r²SCAN+U gives Li3Al2CrO6 in C2/m, no. 12 a max. atomic-sphere spin moment ms of 2.42 μ_B.

DFT-r2SCAN gives TaO(PO4) in Cc, no. 9 an electron density-of-states effective mass of 2.2 m_e, an electron effective density of states (Nc) at 300 K of 8.4e+19 per cm³, an energy separation between the two lowest conduction bands of 0.23 eV, an effective mass of a hole (m*h) of 3.6 m_e, a density-of-states mass md* for holes of 9.9 m_e and a 300 K effective density of valence-band states NV of 7.8e+20 per cm³.

DFT-r2SCAN gives MgRhSn3 in C2/m, no. 12 a density of electronic states at εF of 0.31 per eV per atom.

DFT-r2SCAN predicts that Na2Ba2UO2S4 in P-1, no. 2 has a n(O 2p) per atom summed over filled states of 4.6, an occupied O 2p band center relative to the valence band maximum of -3.72 eV, a n(S 3p) per atom summed over filled states of 5.0 and an occupied S 3p band center relative to the valence band maximum of -1.05 eV.

rVV10 gives a sheet of ZrSnS2Se2 in C2/m (1 layer) a cleavage energy of 0.36 J/m2.

DFT-PBEsol gives K3H2Br in P-3m1, no. 164 (remark: without LO-TO splitting) a top zone-centre optical mode of 695 cm^-1.

DFT-r2SCAN gives Pu2C3-type Th2C3 a L* of 74, a redness (a*) of -2, a CIE b* of -7 and a CIELAB chroma of 7.

DFT-r2SCAN predicts that marcasite-type NaO2 (remark: may be too low, without LO-TO splitting) has a highest lattice vibrational frequency of 1233 cm^-1.

r²SCAN+rVV10 predicts that NiZrSe5 in P21/m has a formation enthalpy of -0.83 eV atom⁻¹.

DFT-r2SCAN gives Sc4Rh2Ag in R-3m, no. 166 an average net Bader charge per Sc atom of 1.49 e, an average net Bader charge per Rh atom of -2.39 e and an average net Bader charge per Ag atom of -1.19 e.

r²SCAN+U gives LiMn4FeW2O12 in P1, no. 1 a net magnetization of 0.50 μB/atom.

DFT-r2SCAN predicts that Er2Fe17C3 in R-3m, no. 166 (remark: metallic, and in good metals electrons carry most of the heat) has a ratio of bulk modulus to shear modulus of 1.89, a speed of sound (longitudinal) of 5.74 km/s, a shear sound velocity of 3.20 km/s, an average acoustic velocity of 3.56 km/s, a Debye temperature of 458 K and a minimal lattice thermal conductivity (k_min) of 1.3 W/m·K.

DFT-r2SCAN predicts that SrAcScO4 in I4mm, no. 107 has a calculated SOC-corrected minimum direct gap of 3.90 eV.

r²SCAN+rVV10 gives CsTlHgBr4 in P21/m, no. 11 a n(Cs 5p) per atom summed over filled states of 6.0, an occupied Cs 5p band center relative to the valence band maximum of -6.94 eV, a n(Tl 6s) per atom summed over filled states of 2.0, an occupied Tl 6s band center relative to the valence band maximum of -3.31 eV, a n(Tl 6p) per atom summed over filled states of 0.8 and a n(Hg 5d) per atom summed over filled states of 10.

PET-OMat-S (machine-learned potential) predicts that La2Pd2SnAs in P-6m2, no. 187 (at 2 GPa) has an average volume per atom of 23.8 Å³ per atom.

DFT-r2SCAN predicts that MgPd6Au8 in R-3 has a reflectance at 450 nm of 56 %, a reflectance at 550 nm of 56 %, a reflectance at 633 nm of 57 % and a reflectance at 650 nm of 58 %.

r²SCAN + spin-orbit coupling gives Rb2CeZn3F12 in R-3m a spin splitting ΔEVB of 0.00 meV, a valence-band spin-splitting coefficient α of 0.00 eV Å, a spin splitting ΔCB of 0.00 meV and a spin-splitting coefficient α for conduction electrons of 0.00 eV Å.

HSE06+D3 gives Cu2GaAlS4 in I-4, no. 82 a formation enthalpy of -0.85 eV atom⁻¹.

DFT-r2SCAN gives SiTe2 in I41/acd, no. 142 a calculated band gap Eg of 1.37 eV.

r²SCAN+U+rVV10 predicts that BiCrO4 in P21/c has an in-plane electron effective mass of 7.2 m_e, an electron density-of-states effective mass of 4.9 m_e, an electron effective density of states (Nc) at 300 K of 2.8e+20 per cm³, a splitting between the lowest CB and the next like-spin CB of 0.00 eV, a separation between Ec↑ and Ec↓ of 0.84 eV and an effective mass of a hole (m*h) of 2.0 m_e.

r²SCAN+U gives BaCrO3 in C2221, no. 20 a ΔE_hull of 58 meV per atom and a density ρ of 6.18 g/cc.

DFT-r2SCAN gives the 119Sn Mössbauer resonance in Sr3Au6Sn5 in Pmmn, no. 59 an average isomer shift relative to CaSnO3 or SnO2 of 2.06 mm/s.

DFT-r2SCAN predicts that ScAgAuGa in F-43m, no. 216 has a formation enthalpy of -0.48 eV atom⁻¹.

r²SCAN+D4+SOC gives C2N2S2Se in Pnma (at 1 GPa) an electron band mass of 0.74 m_e.

DFT-r2SCAN predicts that Hf3Ni2Rh in Cmmm, no. 65 has a n(Hf 5d) per atom summed over filled states of 3.0, a barycentre of the filled part of the Hf 5d band referenced to the Fermi energy of -2.87 eV, a n(Ni 3d) per atom summed over filled states of 8.8, a barycentre of the filled part of the Ni 3d band referenced to the Fermi energy of -2.36 eV, a n(Rh 4d) per atom summed over filled states of 8.2 and a barycentre of the filled part of the Rh 4d band referenced to the Fermi energy of -3.49 eV.

DFT-HSE06 predicts that an interstitial H atom in Sc2CF2 in P-3m1, no. 164 (remark: further charges may be stable) has a transition level ε(-/+) measured from the VBM of 1.71 eV and a transition level ε(-/+) measured down from the CBM of 0.14 eV.

HSE06 + spin-orbit coupling gives electrons in CaZn(CO3)2 in R-3 a thermopower at 600 K for a doping level of 1e+18 cm⁻³ of -594 μV K⁻¹, a thermopower at 600 K for a doping level of 1e+19 cm⁻³ of -396 μV K⁻¹, a thermopower at 600 K for a doping level of 1e+20 cm⁻³ of -206 μV K⁻¹ and a thermopower at 600 K for a doping level of 1e+21 cm⁻³ of -64 μV K⁻¹.

r²SCAN+rVV10 predicts that amorphous Si28Ti5.3O66.7 (remark: a learned potential made the glass) has a density ρ of 2.377 g/cc, a Young's modulus of elasticity of 61.870 GPa, a mean cation coordination number of 4.035, a mean nearest-neighbour bond distance of 1.652 Å and a formation energy E_f of -3.011 eV atom⁻¹.

DFT-r2SCAN gives CaRhPdAl5 in Imm2, no. 44 an unscreened free-electron (Drude) plasma energy of 4.95 eV, a lowest bare plasma energy over all polarisations of 4.23 eV, an energy of the lowest plasmon mode of 15.10 eV, a −Re(ε)/Im(ε) at a wavelength of 633 nm of 0.46, a solar absorptivity of the opaque material of 34 % and a daylight transmission at 10 nm thickness of 31 %.

r²SCAN with HSE06 band edges predicts that the NbGa3/diamond(110) interface (remark: this method failed its lab check) has a Schottky barrier height for electrons of 4.18 eV and a Schottky barrier height for holes of 1.12 eV.

r²SCAN+U predicts that Sr5Ti5O13 in P-1, no. 2 has a single-crystal elastic constant C24 of -5.7 GPa, a single-crystal elastic constant C25 of -3.8 GPa, a single-crystal elastic constant C26 of 12.9 GPa, a single-crystal elastic constant C34 of -12.7 GPa, a single-crystal elastic constant C35 of -16.4 GPa and a single-crystal elastic constant C36 of 7.7 GPa.

r²SCAN+rVV10 gives C6H7BrN2O3Pb in P21/c an exfoliation energy without layer relaxation of 32.5 meV/Å², a repeat distance per layer in the bulk of 9.33 Å and a shortest interlayer contact distance d_min of 1.76 Å.